At the r²SCAN shifted to the HSE06 gap level, Th2S5 (Pbcn, no. 60) shows a refractive index extrapolated to infinite wavelength of 3.04, an ε_∞ of 9.25, an index of refraction n for 589 nm light of 3.42, a birefringence Δn at long wavelengths of 0.439, an optical anisotropy Δn (589 nm) of 0.735 and an Abbe no. of 4.5. At the r²SCAN+rVV10 shifted to the HSE06 gap level, GaTeSe2 (P1, no. 1) shows a refractive index extrapolated to infinite wavelength of 3.17, an ε_∞ of 10.1, an index of refraction n for 589 nm light of 3.71, a birefringence Δn at long wavelengths of 0.464, an optical anisotropy Δn (589 nm) of 0.798 and an absorption threshold for vertical transitions at α = 1 μm⁻¹ of 1.36 eV. According to r²SCAN shifted to the HSE06 gap, Bi5Nb2O12 (C2/m) has a refractive index extrapolated to infinite wavelength of 2.56, an ε_∞ of 6.54, an index of refraction n for 589 nm light of 2.40, a birefringence Δn at long wavelengths of 0.109, an optical anisotropy Δn (589 nm) of 1.069 and an absorption threshold for vertical transitions at α = 1 μm⁻¹ of 1.75 eV. At the r²SCAN shifted to the HSE06 gap level, K2Au(HF2)F4 (P-1, no. 2) shows a refractive index extrapolated to infinite wavelength of 1.47, an ε_∞ of 2.17, an index of refraction n for 589 nm light of 1.49, a birefringence Δn at long wavelengths of 0.120, an optical anisotropy Δn (589 nm) of 0.132 and an Abbe no. of 51. At the r²SCAN shifted to the HSE06 gap level, Ca2PbTeO6 (R3, no. 146) shows a refractive index extrapolated to infinite wavelength of 1.99, an ε_∞ of 3.97, an index of refraction n for 589 nm light of 2.05, a birefringence Δn at long wavelengths of 0.033, an optical anisotropy Δn (589 nm) of 0.029 and an Abbe no. of 22. According to r²SCAN shifted to the HSE06 gap, Y2TiMoO8 (I-4, no. 82) has a refractive index extrapolated to infinite wavelength of 2.15, an ε_∞ of 4.64, an index of refraction n for 589 nm light of 2.22, a birefringence Δn at long wavelengths of 0.099, an optical anisotropy Δn (589 nm) of 0.112 and an Abbe no. of 25. At the r²SCAN+rVV10 shifted to the HSE06 gap level, LaBiIn2Se4 (P2/m, no. 10) shows a refractive index extrapolated to infinite wavelength of 3.77, an ε_∞ of 14.2, an index of refraction n for 589 nm light of 4.71, a birefringence Δn at long wavelengths of 0.257, an optical anisotropy Δn (589 nm) of 0.190 and an absorption threshold for vertical transitions at α = 1 μm⁻¹ of 1.02 eV. At the r²SCAN+U+rVV10 shifted to the HSE06 gap level, K2CdMnCl6 (Fm-3m, no. 225) shows a refractive index extrapolated to infinite wavelength of 1.74, an ε_∞ of 3.04, an index of refraction n for 589 nm light of 1.78, an Abbe no. of 32, an absorption threshold for vertical transitions at α = 1 μm⁻¹ of 4.59 eV and a theoretical absorption onset energy minus bandgap of 1.22 eV. According to r²SCAN+rVV10 shifted to the HSE06 gap, CsCdInCl6 (P312, no. 149) has a refractive index extrapolated to infinite wavelength of 1.67, an ε_∞ of 2.80, an index of refraction n for 589 nm light of 1.70, a birefringence Δn at long wavelengths of 0.004, an optical anisotropy Δn (589 nm) of 0.005 and an Abbe no. of 39. According to r²SCAN shifted to the HSE06 gap, copper indium sulfide (R3m, no. 160) has a refractive index extrapolated to infinite wavelength of 2.89, an ε_∞ of 8.36, an index of refraction n for 589 nm light of 3.11, a birefringence Δn at long wavelengths of 0.051, an optical anisotropy Δn (589 nm) of 0.035 and an absorption threshold for vertical transitions at α = 1 μm⁻¹ of 1.21 eV. Experiment gives CuInS2 (I-42d) an electronic permittivity of 6.3 (298 K, from refractive index squared) and a size of the birefringence of 0.0082 (ne < no). Experiment gives CuInS2 (chalcopyrite, I-42d) a refractive index of 2.6. At the r²SCAN+rVV10 shifted to the HSE06 gap level, CsPbYBr6 (P312, no. 149) shows a refractive index extrapolated to infinite wavelength of 1.83, an ε_∞ of 3.34, an index of refraction n for 589 nm light of 1.88, a birefringence Δn at long wavelengths of 0.035, an optical anisotropy Δn (589 nm) of 0.044 and an Abbe no. of 21. At the r²SCAN shifted to the HSE06 gap level, SrCuScTe2S (Cmcm, no. 63) shows a refractive index extrapolated to infinite wavelength of 2.92, an ε_∞ of 8.50, an index of refraction n for 589 nm light of 3.37, a birefringence Δn at long wavelengths of 0.162, an optical anisotropy Δn (589 nm) of 0.172 and an absorption threshold for vertical transitions at α = 1 μm⁻¹ of 1.57 eV. At the r²SCAN+U+rVV10 shifted to the HSE06 gap level, KAgMoCl6 (P-31c, no. 163) shows a refractive index extrapolated to infinite wavelength of 2.02, an ε_∞ of 4.06, an index of refraction n for 589 nm light of 1.88, a birefringence Δn at long wavelengths of 0.261, an optical anisotropy Δn (589 nm) of 0.063 and an absorption threshold for vertical transitions at α = 1 μm⁻¹ of 1.32 eV. According to r²SCAN+rVV10 shifted to the HSE06 gap, CdZnTe2 (Cm) has a refractive index extrapolated to infinite wavelength of 2.71, an ε_∞ of 7.36, an index of refraction n for 589 nm light of 3.07, a birefringence Δn at long wavelengths of 0.018, an optical anisotropy Δn (589 nm) of 0.037 and an absorption threshold for vertical transitions at α = 1 μm⁻¹ of 1.91 eV. At the r²SCAN+U shifted to the HSE06 gap level, TmCrO4 (I4122, no. 98) shows a refractive index extrapolated to infinite wavelength of 2.18, an ε_∞ of 4.75, an index of refraction n for 589 nm light of 2.56, a birefringence Δn at long wavelengths of 0.177, an optical anisotropy Δn (589 nm) of 0.121 and an absorption threshold for vertical transitions at α = 1 μm⁻¹ of 2.33 eV. According to r²SCAN+rVV10 shifted to the HSE06 gap, Tl2BeBr4 (P21/m, no. 11) has a refractive index extrapolated to infinite wavelength of 2.08, an ε_∞ of 4.31, an index of refraction n for 589 nm light of 2.15, a birefringence Δn at long wavelengths of 0.041, an optical anisotropy Δn (589 nm) of 0.045 and an Abbe no. of 20. At the r²SCAN+U shifted to the HSE06 gap level, NaPbCrF6 (P-31c, no. 163) shows a refractive index extrapolated to infinite wavelength of 1.57, an ε_∞ of 2.47, an index of refraction n for 589 nm light of 1.59, a birefringence Δn at long wavelengths of 0.000, an optical anisotropy Δn (589 nm) of 0.001 and an Abbe no. of 48. At the r²SCAN shifted to the HSE06 gap level, CsRbPuO3 (C2/c, no. 15) shows a refractive index extrapolated to infinite wavelength of 1.81, an ε_∞ of 3.26, an index of refraction n for 589 nm light of 1.86, a birefringence Δn at long wavelengths of 0.151, an optical anisotropy Δn (589 nm) of 0.205 and an Abbe no. of 15. At the r²SCAN shifted to the HSE06 gap level, Ge(PO4)(OH) (P21/c, no. 14) shows a refractive index extrapolated to infinite wavelength of 1.69, an ε_∞ of 2.85, an index of refraction n for 589 nm light of 1.70, a birefringence Δn at long wavelengths of 0.033, an optical anisotropy Δn (589 nm) of 0.033 and an Abbe no. of 76. According to r²SCAN shifted to the HSE06 gap + spin-orbit coupling, Pb2(PO4)I (P21/c) has a refractive index extrapolated to infinite wavelength of 2.16, an ε_∞ of 4.67, an index of refraction n for 589 nm light of 2.28, a birefringence Δn at long wavelengths of 0.121, an optical anisotropy Δn (589 nm) of 0.163 and an Abbe no. of 13. According to r²SCAN+rVV10 shifted to the HSE06 gap, Fr2Ag2ZrSe4 (C222, no. 21) has a refractive index extrapolated to infinite wavelength of 2.31, an ε_∞ of 5.34, an index of refraction n for 589 nm light of 2.47, a birefringence Δn at long wavelengths of 0.058, an optical anisotropy Δn (589 nm) of 0.068 and an Abbe no. of 10. At the r²SCAN+rVV10 shifted to the HSE06 gap level, C20H34N6NiO4 (P-1, no. 2) shows a refractive index extrapolated to infinite wavelength of 1.66, an ε_∞ of 2.77, an index of refraction n for 589 nm light of 1.69, a birefringence Δn at long wavelengths of 0.131, an optical anisotropy Δn (589 nm) of 0.147 and an Abbe no. of 36. According to r²SCAN+rVV10 shifted to the HSE06 gap, C10H10Br2N6O2Zn (P21/m) has a refractive index extrapolated to infinite wavelength of 1.81, an ε_∞ of 3.28, an index of refraction n for 589 nm light of 1.87, a birefringence Δn at long wavelengths of 0.249, an optical anisotropy Δn (589 nm) of 0.283 and an Abbe no. of 18. According to r²SCAN+rVV10 shifted to the HSE06 gap, BaSrSeS (R3m, no. 160) has a refractive index extrapolated to infinite wavelength of 2.14, an ε_∞ of 4.59, an index of refraction n for 589 nm light of 2.25, a birefringence Δn at long wavelengths of 0.006, an optical anisotropy Δn (589 nm) of 0.007 and an Abbe no. of 14. According to r²SCAN shifted to the HSE06 gap, Ca2NpVO6 (P21/c, no. 14) has a refractive index extrapolated to infinite wavelength of 2.42, an ε_∞ of 5.87, an index of refraction n for 589 nm light of 3.08, a birefringence Δn at long wavelengths of 0.042, an optical anisotropy Δn (589 nm) of 0.127 and an absorption threshold for vertical transitions at α = 1 μm⁻¹ of 2.15 eV. According to r²SCAN+U shifted to the HSE06 gap, AgNiFeF6 (P-31c, no. 163) has a refractive index extrapolated to infinite wavelength of 1.60, an ε_∞ of 2.56, an index of refraction n for 589 nm light of 1.64, a birefringence Δn at long wavelengths of 0.016, an optical anisotropy Δn (589 nm) of 0.011 and an Abbe no. of 16. At the r²SCAN+rVV10 shifted to the HSE06 gap level, Cs2ScInBr6 (R-3, no. 148) shows a refractive index extrapolated to infinite wavelength of 1.93, an ε_∞ of 3.73, an index of refraction n for 589 nm light of 2.02, a birefringence Δn at long wavelengths of 0.028, an optical anisotropy Δn (589 nm) of 0.031 and an Abbe no. of 12. At the r²SCAN+rVV10 shifted to the HSE06 gap level, Rb2Sn3Cl8 (C2/m, no. 12) shows a refractive index extrapolated to infinite wavelength of 1.92, an ε_∞ of 3.67, an index of refraction n for 589 nm light of 1.99, a birefringence Δn at long wavelengths of 0.032, an optical anisotropy Δn (589 nm) of 0.041 and an Abbe no. of 16. At the r²SCAN+rVV10 shifted to the HSE06 gap level, Tl3BrCl2 (Immm, no. 71) shows a refractive index extrapolated to infinite wavelength of 2.13, an ε_∞ of 4.55, an index of refraction n for 589 nm light of 2.24, a birefringence Δn at long wavelengths of 0.004, an optical anisotropy Δn (589 nm) of 0.006 and an Abbe no. of 13. At the r²SCAN+rVV10 shifted to the HSE06 gap level, RbKSn2Bi2 (P3m1, no. 156) shows a refractive index extrapolated to infinite wavelength of 3.89, an ε_∞ of 15.2, an index of refraction n for 589 nm light of 4.18, a birefringence Δn at long wavelengths of 0.411, an optical anisotropy Δn (589 nm) of 1.651 and an absorption threshold for vertical transitions at α = 1 μm⁻¹ of 0.26 eV. At the r²SCAN shifted to the HSE06 gap level, KYBeF6 (P21/m) shows a refractive index extrapolated to infinite wavelength of 1.44, an ε_∞ of 2.08, an index of refraction n for 589 nm light of 1.45, a birefringence Δn at long wavelengths of 0.013, an optical anisotropy Δn (589 nm) of 0.013 and an Abbe no. of 110. At the r²SCAN shifted to the HSE06 gap level, Ba2Cu2O5 (Pna21, no. 33) shows a refractive index extrapolated to infinite wavelength of 2.17, an ε_∞ of 4.71, an index of refraction n for 589 nm light of 2.38, a birefringence Δn at long wavelengths of 0.415, an optical anisotropy Δn (589 nm) of 0.612 and an absorption threshold for vertical transitions at α = 1 μm⁻¹ of 2.71 eV.